Calculated properties

Calculations on monoclinic Pd8Ga2S (C2/m, monoclinic) with r²SCAN yield an interband imaginary permittivity ε″ at 3 eV of 13 and an interband imaginary permittivity ε″ at 5 eV of 5.9.
With r²SCAN, we obtain for orthorhombic La2Ni3 (Cmce, orthorhombic) a calculated density of 7.95 g/cm^3, a cohesive energy Ec of 4.63 eV/atom and a N(EF) of 0.841 per eV per atom.
With r2SCAN+rVV10, we obtain for monoclinic CsRhP2S7 (C2, monoclinic) an energy offset between the first and second valence bands of 0.16 eV.
With r2SCAN+rVV10, we obtain for the 121Sb Mössbauer spectrum of Hf2SbTe2 (R-3m) a Sb IS vs. InSb of 1.90 mm/s, a Sb quadrupole coupling constant of 1.23 mm/s, a principal EFG component Vzz at the Sb site of -2.80 ×10²¹ V/m² and an asymmetry parameter of the electric field gradient at Sb of 0.00.
Calculations on Ge3Si5 (R3m) with HSE yield an atomic volume of 21.1 A^3/atom.
Calculations on hexagonal Y3Mg3Pd2Al (P-62m, hexagonal) with r²SCAN yield a mean atoms-in-molecules (AIM) basin volume for Y of 17.9 Å^3, a mean atoms-in-molecules (AIM) basin volume for Mg of 8.4 Å^3, a mean atoms-in-molecules (AIM) basin volume for Pd of 38.7 Å^3 and a mean atoms-in-molecules (AIM) basin volume for Al of 45.0 Å^3.
With r2SCAN+rVV10, we obtain for non-crystalline Hf17.3Al9.8Ta6.8O66.2 (remark: a learned potential made the glass) a Cahill-Pohl minimum thermal conductivity at 300 K of 0.95 W m-1 K-1, a high-T Cahill-Watson-Pohl minimum thermal conductivity of 1.1 W m-1 K-1, a longitudinal sound speed cL of 4.95 km/s and a shear sound velocity of 2.63 km/s.
Calculations on KGdO2 (R-3m) with r²SCAN yield a Curie–Weiss temperature of -25 K.
Calculations on NaLaNb2O7 (I-4m2) with r²SCAN yield a formation energy relative to the convex hull of 53 meV/atom, a cohesive energy Ec of 6.49 eV/atom and a calculated density of 4.73 g/cm^3.
Calculations on monoclinic CaNF (C2/m, monoclinic) with r²SCAN yield a shortest N–N distance of 1.27 Å and a distance between the nearest calcium and fluorine atoms of 2.33 Å.
With MGGAC, we obtain for trigonal Hf3Zr2S6Se4 (P3m1, trigonal) (at 0.5 GPa) a calculated band gap of 0.83 eV.
Calculations on Cu2CdGeSe4 (001) deposited on Rb2Te (110) with r2SCAN+rVV10 yield a work of separation (WoS) of 0.586 J/m2, a minimum distance across the interface d_min of 2.50 Å and an interfacial dipole of 1.44 eV.
Calculations on tetragonal Sr2PdPt4Ge3 (P-4m2, tetragonal) with HSE yield a calculated band gap of 0.00 eV.
Calculations on Y6ScMg5 (Immm) with r²SCAN yield a plasma energy ħω_p of 2.32 eV, a Fermi velocity vF (rms) of 2.28 ×10⁵ m/s, a product of resistivity and mean free path of 22.7 ×10⁻¹⁶ Ω m², a lowest free-carrier plasma energy of 2.22 eV, a largest principal value of ωp of 2.47 eV and a product of bulk resistivity and mean free path (ρ0λ) along the optimal axis of 19.7 ×10⁻¹⁶ Ω m².
With r2SCAN with HSE06 band edges, we obtain for V(Zr) in monoclinic ZrO2 (P21/c, monoclinic) (remark: further charges may be stable) a no. of unpaired e⁻ (charge +2) of 0.00, a no. of unpaired e⁻ (charge +1) of 1, a no. of unpaired e⁻ (charge 0) of 0.00 and a no. of unpaired e⁻ (charge -4) of 0.00.
With HSE06+SOC, we obtain for In0.0625Al0.9375N/Al0.75Ga0.25N on AlN(0001) a ΔEc (second layer relative to the first layer) of -0.000932 eV, a calculated energy gap of the first layer of 4.97 eV and a calculated energy gap of the second layer of 5.04 eV.
With r2SCAN+rVV10, we obtain for the (011) orthorhombic Ba3NbP3O surface (Pnma, orthorhombic) (BaP termination above BaP and NbO) an occupied surface-state level above the bulk VBM of 0.42 eV and a mean in-plane tensile surface stress of 0.0 N/m.
Calculations on monoclinic Rb3Tl2InO6 (C2/m, monoclinic) with r2SCAN+D3(BJ)-ATM yield a calculated minimum direct band gap of 1.745 eV.
With r2SCAN+rVV10, we obtain for triclinic AgGeH2F8 (P-1, triclinic) a formation energy relative to the convex hull of 60 meV/atom, a cohesive energy Ec of 3.53 eV/atom and a calculated density of 4.04 g/cm^3.
With r²SCAN, we obtain for cubic V6SnAs (Pm-3, cubic) an abs. cross section per particle volume (small sphere in water, 400–700 nm) of 11 μm²/μm³ and an abs. cross section per particle volume (small sphere in water, 700–1350 nm) of 3.5 μm²/μm³.
With r2SCAN+rVV10, we obtain for Y5PTe5 (C2/m) an atomic volume of 29.9 A^3/atom.
With r2SCAN+rVV10, we obtain for the (01-1) triclinic Ag2BiIO6 surface (P-1, triclinic) a surface ionization energy of 5.22 eV.
With r2SCAN with HSE06 band edges, we obtain for Hf on Y's site in KY3F10 (Fm-3m) (in the growth that favours it most) an E_form (EF at midgap) of -2.21 eV.
With r²SCAN, we obtain for rhombohedral RbK2(CO3)2 (R-3m, rhombohedral) a magnetization of 0.061 T and a degree of spin polarisation at the Fermi energy of -100 %.